Q: What does PBEsol give for CoNi in P4/nmm?
A: The net magnetic moment is 2.22 μB/formula unit.

Q: What does r²SCAN give for Eu₂Ir₂GaC in Immm, #71?
A: The magnetic moment per formula unit is 13.63 μB.